First-principles data

With r2SCAN+rVV10, we obtain for Pt(111)/LiNbO3(11−20) (lithium niobate structure) a spacing of 1.97 Å.
With r2SCAN+rVV10, we obtain for Nb(110)/Sr2TiO4(001) (K2NiF4 structure) a spacing of 2.39 Å.